DFT results

| Crystal | Symmetry | System | Functional | Remark | Result |
|---|---|---|---|---|---|
| Zn2SnSiN4 | Pmn2_1 | n-type carriers | HSE06+SOC | - | highest power factor over relaxation time (300 K) 2.0 ×10¹⁰ W/(m K² s); highest power factor over relaxation time (600 K) 5.6 ×10¹⁰ W/(m K² s); highest power factor over relaxation time (900 K) 10 ×10¹⁰ W/(m K² s) |
| TiSnGeO6 | P-31c | hole carriers | HSE06+SOC | - | highest power factor over relaxation time (600 K) 29 ×10¹⁰ W/(m K² s); highest power factor over relaxation time (900 K) 38 ×10¹⁰ W/(m K² s) |
| beta-TeO2 | Pbca | hole carriers | r2SCAN+SOC | - | highest power factor over relaxation time (with a coefficient of at least 100 microvolt per K, 300 K) 8.6 ×10¹⁰ W/(m K² s) |
| CaPO3F·2H2O | P-1 | holes | r2SCAN+SOC | The holes are so heavy that they may hop rather than move in bands, which the calculation assumes | highest power factor over relaxation time (300 K) 8.2 ×10¹⁰ W/(m K² s); highest power factor over relaxation time (600 K) 8.1 ×10¹⁰ W/(m K² s); highest power factor over relaxation time (900 K) 7.8 ×10¹⁰ W/(m K² s) |
| CaB2S4 | Cccm | n-type carriers | r2SCAN+SOC | - | highest power factor over relaxation time (300 K) 3.2 ×10¹⁰ W/(m K² s); highest power factor over relaxation time (600 K) 8.8 ×10¹⁰ W/(m K² s); highest power factor over relaxation time (900 K) 16 ×10¹⁰ W/(m K² s) |
| In2TeS4 | I4/m | holes | r2SCAN+SOC | - | highest power factor over relaxation time (300 K) 23 ×10¹⁰ W/(m K² s); highest power factor over relaxation time (600 K) 28 ×10¹⁰ W/(m K² s); highest power factor over relaxation time (900 K) 25 ×10¹⁰ W/(m K² s) |
| Nb2Ru3Si2 | R3m | holes | r2SCAN+SOC | The undoped crystal's own electrons and holes change the coefficient by 10 μV/K or more up to 10¹⁸ per cm³ at 300 K, up to 10²⁰ at 600 K and up to 10²⁰ at 900 K, and the second set's often at heavier doping and lower temperature too. Those values, of which some even have their sign reversed, hang on the gap, and on giving electrons and holes the same relaxation time. HSE06 gives these bands a gap of 0.65 eV | highest power factor over relaxation time (300 K) 26 ×10¹⁰ W/(m K² s); highest power factor over relaxation time (600 K) 67 ×10¹⁰ W/(m K² s); highest power factor over relaxation time (900 K) 95 ×10¹⁰ W/(m K² s) |
| Dy(OH)2Cl | P2_1/m | hole carriers | hybrid DFT (HSE06) | - | highest power factor over relaxation time (300 K) 8.2 ×10¹⁰ W/(m K² s); highest power factor over relaxation time (600 K) 24 ×10¹⁰ W/(m K² s); highest power factor over relaxation time (900 K) 38 ×10¹⁰ W/(m K² s) |
| MgZnSnO4 | Imma | holes | r2SCAN+SOC | - | highest power factor over relaxation time (300 K) 22 ×10¹⁰ W/(m K² s); highest power factor over relaxation time (600 K) 44 ×10¹⁰ W/(m K² s); highest power factor over relaxation time (900 K) 53 ×10¹⁰ W/(m K² s) |
| Mg2Pb | Fm-3m | electrons | r2SCAN+SOC | The undoped crystal's own electrons and holes change the coefficient by 10 μV/K or more up to 10²⁰ per cm³ at 300 K, up to 10²⁰ at 600 K and up to 10²⁰ at 900 K, and the second set's often at heavier doping and lower temperature too. Those values hang on the overlap, and on giving electrons and holes the same relaxation time. r2SCAN can close a real gap. HSE06 gives these bands no gap | highest power factor over relaxation time (with a coefficient of at least 100 microvolt per K, 600 K) 63 ×10¹⁰ W/(m K² s) |
| Cu3AuS2 | P1 | holes | r2SCAN+SOC | The undoped crystal's own electrons and holes change the coefficient by 10 μV/K or more up to 10¹⁸ per cm³ at 600 K and up to 10¹⁹ at 900 K, and the second set's often at heavier doping and lower temperature too. Those values, of which some even have their sign reversed, hang on the gap, and on giving electrons and holes the same relaxation time. r2SCAN usually makes a gap too narrow. HSE06 gives these bands a gap of 1.12 eV | highest power factor over relaxation time (300 K) 4.4 ×10¹⁰ W/(m K² s); highest power factor over relaxation time (600 K) 16 ×10¹⁰ W/(m K² s); highest power factor over relaxation time (900 K) 32 ×10¹⁰ W/(m K² s) |
| La2HfO5 | C2/c | n-type carriers | HSE06+SOC | - | highest power factor over relaxation time (300 K) 4.0 ×10¹⁰ W/(m K² s); highest power factor over relaxation time (600 K) 10 ×10¹⁰ W/(m K² s); highest power factor over relaxation time (900 K) 17 ×10¹⁰ W/(m K² s) |
| verbeekite (PdSe2) | - | hole carriers | HSE06+SOC | - | highest power factor over relaxation time (300 K) 42 ×10¹⁰ W/(m K² s); highest power factor over relaxation time (600 K) 98 ×10¹⁰ W/(m K² s); highest power factor over relaxation time (900 K) 140 ×10¹⁰ W/(m K² s) |
| K4ZnP2 | R-3m | n-type carriers | r2SCAN+SOC | - | highest power factor over relaxation time (with a coefficient of at least 100 microvolt per K, 900 K) 12 ×10¹⁰ W/(m K² s) |
| PtSnSe4 | P2/m | n-type carriers | r2SCAN+SOC | The undoped crystal's own electrons and holes change the coefficient by 10 μV/K or more up to 10¹⁸ per cm³ at 600 K and up to 10¹⁹ at 900 K, and the second set's often at heavier doping and lower temperature too. Those values hang on the gap, and on giving electrons and holes the same relaxation time. r2SCAN usually makes a gap too narrow. HSE06 gives these bands a gap of 0.86 eV | highest power factor over relaxation time (300 K) 27 ×10¹⁰ W/(m K² s); highest power factor over relaxation time (600 K) 60 ×10¹⁰ W/(m K² s); highest power factor over relaxation time (900 K) 85 ×10¹⁰ W/(m K² s) |
| AgMg2InS4 | I-42m | electrons | HSE06+SOC | - | highest power factor over relaxation time (300 K) 2.0 ×10¹⁰ W/(m K² s); highest power factor over relaxation time (600 K) 5.4 ×10¹⁰ W/(m K² s); highest power factor over relaxation time (900 K) 9.7 ×10¹⁰ W/(m K² s) |
| K2Ba3Cu2Sb2S10 | C2/m | n-type carriers | r2SCAN+SOC | - | highest power factor over relaxation time (300 K) 11 ×10¹⁰ W/(m K² s); highest power factor over relaxation time (600 K) 18 ×10¹⁰ W/(m K² s); highest power factor over relaxation time (900 K) 21 ×10¹⁰ W/(m K² s) |
| ordered ZrSb0.5P0.5 | P6_3/mmc | n-type carriers | HSE06+SOC | - | highest power factor over relaxation time (300 K) 6.1 ×10¹⁰ W/(m K² s); highest power factor over relaxation time (600 K) 13 ×10¹⁰ W/(m K² s); highest power factor over relaxation time (900 K) 21 ×10¹⁰ W/(m K² s) |
| Ba6Mg7F26 | Immm | hole carriers | r2SCAN+SOC | The holes are so heavy that they may hop rather than move in bands, which the calculation assumes | highest power factor over relaxation time (900 K) 3.6 ×10¹⁰ W/(m K² s) |
| Zn2SiO4-III | Pnma | hole carriers | HSE06+SOC | - | highest power factor over relaxation time (300 K) 14 ×10¹⁰ W/(m K² s); highest power factor over relaxation time (600 K) 26 ×10¹⁰ W/(m K² s); highest power factor over relaxation time (900 K) 31 ×10¹⁰ W/(m K² s) |
| Si(PO4)(OH) | C2/c | hole carriers | HSE06+SOC | - | highest power factor over relaxation time (300 K) 16 ×10¹⁰ W/(m K² s); highest power factor over relaxation time (600 K) 37 ×10¹⁰ W/(m K² s); highest power factor over relaxation time (900 K) 47 ×10¹⁰ W/(m K² s) |
| YAgW2O8 | C2/m | hole carriers | r2SCAN+SOC | - | highest power factor over relaxation time (300 K) 10 ×10¹⁰ W/(m K² s); highest power factor over relaxation time (600 K) 11 ×10¹⁰ W/(m K² s); highest power factor over relaxation time (900 K) 10 ×10¹⁰ W/(m K² s) |
| delafossite AgScO2 | - | n-type carriers | r2SCAN+SOC | - | highest power factor over relaxation time (with a coefficient of at least 100 microvolt per K, 600 K) 13 ×10¹⁰ W/(m K² s) |
| SnO | Cmce | hole carriers | HSE06+SOC | - | highest power factor over relaxation time (300 K) 16 ×10¹⁰ W/(m K² s); highest power factor over relaxation time (600 K) 44 ×10¹⁰ W/(m K² s); highest power factor over relaxation time (900 K) 75 ×10¹⁰ W/(m K² s) |